First-principles data

Q: What does r2SCAN+rVV10 with HSE06 band edges give for a Li_Cd center in Mg₂CdTe₃ in Cc (remark: further charges may be stable)?
A: The (0/-) thermodynamic transition level above the valence band edge is 0.56 eV and the (0/-) thermodynamic transition level below the conduction band edge is 2.15 eV.

Q: What does r2SCAN+U give for U₃O₈ in Cmmm?
A: The total magnetic moment per atom is 0.00 Bohr magnetons per atom.

Q: What does r²SCAN give for La₂CuInSe₅ in Pnma?
A: The ΔE(VB1–VB2) is 0.00 eV.

Q: What does r2SCAN+rVV10 give for NaInS₂(101̄4) [R3̄m]/Si(100) [Fd3̄m]?
A: The minimum interfacial distance is 2.17 Å.

Task: estimate the r²SCAN result for V₃Mo₈ in C2/m.
Answer: unscreened Drude plasma frequency ħω_p 7.01 eV, minimum unscreened plasma energy over polarizations 6.66 eV, lowest plasmon energy ħω_pl 11.22 eV, plasmonic figure of merit −ε′/ε″ at 633 nm 0.01, opaque-surface solar absorptance α_sol 34 % and luminous transmittance of a 10 nm thick film 14 %

Q: What does TM give for TlSbF₆ in R3̄ (lattice parameters set to TlUF₆ values)?
A: The hole effective mass (harmonic mean over directions) is 3.637 m₀.

Q: What does r2SCAN+rVV10 give for Ba₂Ag₂Se₃ in C2/m?
A: The ∂Eg/∂p is 42.3 meV/GPa, the computed bandgap volume deformation potential αV is -1.97 eV, the computed rate of change of the minimum vertical gap with the natural logarithm of volume is -1.97 eV and the K is 46.6 GPa.

Q: What does r²SCAN give for glassy CoYFe (atomic ratio Co:Y:Fe = 60:22:18) (remark: a learned potential made the glass)?
A: The harmonic lattice specific heat CV at 100 K is 0.241 J g⁻¹ K⁻¹, the harmonic lattice specific heat CV at 150 K is 0.306 J g⁻¹ K⁻¹, the harmonic lattice specific heat CV at 200 K is 0.336 J g⁻¹ K⁻¹, the harmonic lattice specific heat CV at 250 K is 0.352 J g⁻¹ K⁻¹, the harmonic lattice specific heat CV at 300 K is 0.361 J g⁻¹ K⁻¹ and the harmonic lattice specific heat CV at 400 K is 0.371 J g⁻¹ K⁻¹.

Q: What does SevenNet-l3i5+D3(BJ) (machine-learned potential) give for B₂PSb in R3m (-1% uniaxial strain parallel to [112̄0]) (remark: without LO-TO splitting)?
A: The highest phonon wavenumber at q = 0 (without LO–TO splitting) is 740 1/cm.

Q: What does r²SCAN give for a (001)-oriented surface of CaAgF₄ in I4₁/a (10.1 Å slab)?
A: The E_vac − EF is 6.36 eV.

Task: estimate the SevenNet-0 (machine-learned potential) result for Pd5Se in C2/m.
Answer: average volume per atom 15.9 Å³ per atom

Q: What does r²SCAN give for CaLaMgTaO6 in Pc (remark: signs depend on the cell's orientation)?
A: The r42^ion is -2.59 pm/V, the r23^ion is -2.32 pm/V, the r51^ion is 2.02 pm/V, the r13^ion is 1.96 pm/V, the r11^ion is -1.03 pm/V and the r31^ion is 1.06 pm/V.